Simulation summary

r²SCAN gives AsBiO6Sb2 (P-1) a cell volume of 344.4 Å³ and a number of atoms in the cell of 20. r²SCAN predicts that PtSi3 (P4/mbm) has a cell volume (16 atoms) of 247.5 Å³. rigid-ion Morse (force field) gives α-quartz GeO2 (P3221) a cell volume of 149.6 Å³, a number of formula units Z of 3 and a volume per atom of 16.62 Å³. rev-vdW-DF2 gives CaSbSe3 (R-3) a cell volume (hexagonal axes, 30 atoms) of 889.6 Å³. MACE-MPA-0 (machine-learned potential) gives CGd3Sn (Pm-3m) a cell volume (5 atoms) of 121.8 Å³. GGA-PBEsol predicts that Al3Cu2Y (P6/mmm) has a cell volume of 97.28 Å³, a number of formula units Z of 1 and a volume per atom of 16.21 Å³. GGA-PBEsol gives rock-salt niobium carbide (Fm-3m) a cell volume of 87.93 Å³ and a number of formula units Z of 4. GGA-PBEsol predicts that C2HfTi (P4/mmm) has a cell volume of 44.90 Å³, a number of formula units Z of 1 and a volume per atom of 11.23 Å³. GGA-PBEsol predicts that IrSi (P213) has a cell volume (8 atoms) of 105.8 Å³ and a volume per atom of 13.22 Å³. r2SCAN+U gives Cr(BF4)F2 (P2/c) a cell volume (16 atoms) of 167.7 Å³. EAM (force field) gives Co3Cu6Ti2Zr (Fmmm) (remark: doubtful: it relaxed to a cell whose proportions differ from the given one's by over 8%) a cell volume (48 atoms) of 628.6 Å³. r²SCAN predicts that Lu2MoO5 (P2/m) has a cell volume (32 atoms) of 403.5 Å³. MACE-MPA-0+D3(BJ) (machine-learned potential) predicts that HgS3TeZn3 (Cm) has a cell volume of 358.4 Å³, a number of formula units Z of 2 and a volume per atom of 22.40 Å³. r²SCAN gives Ag2CuNbTe4 (P-42m) a cell volume (Z = 1) of 246.2 Å³. AM05 gives NbMoGe2 (Imm2) a cell volume (Z = 2) of 132.4 Å³. HSE06+D3(BJ) gives Cl2Se2Th (C2/m) a cell volume (Z = 4) of 560.7 Å³. PBE+U gives EuMgNdP3 (Pnma) a cell volume of 566.2 Å³ and a number of formula units Z of 4. SevenNet-0 (machine-learned potential) predicts that CsCl-type FH4N has a cell volume (Z = 1) of 36.71 Å³. PET-OMat-S (machine-learned potential) gives Co2Ir3 (I4/mmm) a cell volume (Z = 2) of 130.5 Å³. PET-OMat-S (machine-learned potential) gives InGa3N3As (Cm) a cell volume (Z = 2) of 243.5 Å³. PET-MAD-S 1.6 (machine-learned potential) predicts that C4HfMoTi2 (P2/m) has a cell volume (8 atoms) of 85.74 Å³. r²SCAN gives C7Hf2Si5 (R3m) a cell volume (hexagonal axes, Z = 3) of 498.1 Å³. r²SCAN gives AgB3F12 (R3c) a cell volume (hexagonal axes) of 1272 Å³ and a number of formula units Z of 6. HSE gives barium carbonate (BaCO3) (P4bm) a cell volume of 138.4 Å³ and a number of atoms in the cell of 10.